## Ga2SnO4 (Ama2)
r²SCAN results
avg. Bader vol. (Ga): 9.1 Å^3
avg. Bader vol. (Sn): 24.0 Å^3
avg. Bader vol. (O): 15.6 Å^3

## Sr2Ca5Sn3N2 (Cmmm)
r²SCAN results
ρλ along the worst axis: 551 ×10⁻¹⁶ Ω m²

## CoTi4(PO4)6 (R-3), at T = 300 K
r²SCAN+U results
lattice thermal conductivity κ_L: 2.6 W/(m·K)
lattice thermal conductivity κ_pure of isotopically pure material: 2.6 W/(m·K)
phonon thermal conductivity for a grain size of 100 nm: 2.1 W/(m·K)
phonon thermal diffusivity: 1.2 mm²/s
C_V per unit volume: 2.13 MJ/(m³ K)
mode-heat-capacity-weighted average anharmonic linewidth as a percentage of frequency: 3.0

## Y6MoO12 (R-3)
r²SCAN results
nearest-neighbour Mo–O distance: 1.93 Å
nearest-neighbour Y–O distance: 2.18 Å